First-principles data

We ran r2SCAN+rVV10 with HSE06 band edges on orthorhombic Sb2Se3 (100) on cubic YPtSb (110) and found that its valence band step from YPtSb to Sb2Se3 is -1.52 eV and its conduction band step from YPtSb to Sb2Se3 is -0.82 eV.

When orthorhombic GeSe (001) on monoclinic Cu2GeSe3 (010) is calculated with r2SCAN+rVV10 with HSE06 band edges, the valence band step from Cu2GeSe3 to GeSe is 0.52 eV and the conduction band step from Cu2GeSe3 to GeSe is 1.36 eV.

We ran r2SCAN+rVV10 with HSE06 band edges on tetragonal ZrSiO4 (100) on cubic CaF2 (111) and found that its valence band step from CaF2 to ZrSiO4 is 1.34 eV and its conduction band step from CaF2 to ZrSiO4 is -1.66 eV.

When cubic MnO (100) on TiO2 (110) [P42/mnm] is calculated with r2SCAN+rVV10 with HSE06 band edges, the valence band step from TiO2 to MnO is 1.43 eV and the conduction band step from TiO2 to MnO is 1.06 eV.

When cubic PrN (100) on monoclinic Bi2Se3O10 (100) is calculated with r2SCAN+rVV10 with HSE06 band edges (remark: 4f levels left out), the valence band step from Bi2Se3O10 to PrN is 3.71 eV.

When cubic La2Zr2O7 (110) on tetragonal CuInS2 (110) is calculated with r2SCAN+rVV10 with HSE06 band edges, the valence band step from CuInS2 to La2Zr2O7 is -2.32 eV and the conduction band step from CuInS2 to La2Zr2O7 is 2.03 eV.

We ran r2SCAN+rVV10 with HSE06 band edges on tetragonal GeO2 (100) on rhombohedral GaF3 (11-20) and found that its valence band step from GaF3 to GeO2 is 3.15 eV and its conduction band step from GaF3 to GeO2 is -0.86 eV.

We ran r2SCAN+rVV10 with HSE06 band edges on hexagonal GaN (11-20) on tetragonal AgGaTe2 (101) and found that its valence band step from AgGaTe2 to GaN is -1.28 eV and its conduction band step from AgGaTe2 to GaN is 0.866 eV.

We ran r2SCAN+rVV10 with HSE06 band edges on tetragonal Ba2SnO4 (001) on tetragonal Pb2ZrTiO6 (110) [perovskite (100)] and found that its valence band step from Pb2ZrTiO6 to Ba2SnO4 is -0.913 eV.

We ran r2SCAN+rVV10 with HSE06 band edges on trigonal BaMg2P2 (0001) on hexagonal WS2 (0001) and found that its valence band step from WS2 to BaMg2P2 is 0.96 eV and its conduction band step from WS2 to BaMg2P2 is 1.21 eV.

We ran r2SCAN+rVV10 with HSE06 band edges on trigonal CaZn2P2 (0001) on cubic Ge (111) and found that its valence band step from Ge to CaZn2P2 is -0.219 eV and its conduction band step from Ge to CaZn2P2 is 0.607 eV.

We ran r2SCAN+rVV10 with HSE06 band edges on tetragonal BaS3 (001) on SiO2 (001) [P41212] and found that its valence band step from SiO2 to BaS3 is 3.93 eV and its conduction band step from SiO2 to BaS3 is -1.18 eV.

When cubic BaSnO3 (110) on tetragonal La2O2Te (103) is calculated with r2SCAN+rVV10 with HSE06 band edges, the valence band step from La2O2Te to BaSnO3 is -2.59 eV and the conduction band step from La2O2Te to BaSnO3 is -2.63 eV.

When rhombohedral BiAlO3 (11-20) on monoclinic Nb2O5 (100) is calculated with r2SCAN+rVV10 with HSE06 band edges, the valence band step from Nb2O5 to BiAlO3 is 0.497 eV and the conduction band step from Nb2O5 to BiAlO3 is 0.0697 eV.

When triclinic HfZrO4 (001) [baddeleyite (001)] on cubic ZnS (110), fit 2 is calculated with r2SCAN+rVV10 with HSE06 band edges, the valence band step from ZnS to HfZrO4 is -1.65 eV and the conduction band step from ZnS to HfZrO4 is 0.317 eV.

We ran r2SCAN+rVV10 with HSE06 band edges on tetragonal CdZnTe2 (001) [zincblende (100)] on cubic Cu2O (110) and found that its valence band step from Cu2O to CdZnTe2 is 0.06 eV and its conduction band step from Cu2O to CdZnTe2 is -0.36 eV.

We ran r2SCAN+rVV10 with HSE06 band edges on cubic InSb (110) on cubic Cu3NbSe4 (110) and found that its valence band step from Cu3NbSe4 to InSb is 0.939 eV and its conduction band step from Cu3NbSe4 to InSb is -1.12 eV.

We ran r2SCAN+rVV10 with HSE06 band edges on cubic Ca4Al6O13 (100) on SiC (100) [F-43m] and found that its valence band step from SiC to Ca4Al6O13 is -2.57 eV and its conduction band step from SiC to Ca4Al6O13 is 0.800 eV.

When tetragonal SnO2 (100) on monoclinic BiScO3 (010) is calculated with r2SCAN+rVV10 with HSE06 band edges, the valence band step from BiScO3 to SnO2 is -1.31 eV and the conduction band step from BiScO3 to SnO2 is -2.05 eV.

We ran r2SCAN+rVV10 with HSE06 band edges on cubic Ge (110) on hexagonal Si3N4 (10-10) and found that its valence band step from Si3N4 to Ge is 2.14 eV and its conduction band step from Si3N4 to Ge is -2.98 eV.

We ran r2SCAN+rVV10 on cubic CdS (110) on tetragonal AlInP2 (100) [zincblende (110)], fit 3 (remark: this method missed its lab check) and found that its valence band step from AlInP2 to CdS is -0.81 eV and its conduction band step from AlInP2 to CdS is -1.10 eV.

We ran r2SCAN+rVV10 with HSE06 band edges on monoclinic As2Se3 (010) on tetragonal ZnIn2Te4 (100) and found that its valence band step from ZnIn2Te4 to As2Se3 is 0.18 eV and its conduction band step from ZnIn2Te4 to As2Se3 is 0.70 eV.

We ran r2SCAN+rVV10 with HSE06 band edges on rhombohedral RbLaO2 (10-14) on cubic CdTe (110) and found that its valence band step from CdTe to RbLaO2 is -0.825 eV and its conduction band step from CdTe to RbLaO2 is 2.63 eV.

When orthorhombic Al4CO4 (010) on tetragonal MgF2 (101) is calculated with r2SCAN+rVV10 with HSE06 band edges, the valence band step from MgF2 to Al4CO4 is 3.28 eV and the conduction band step from MgF2 to Al4CO4 is -1.14 eV.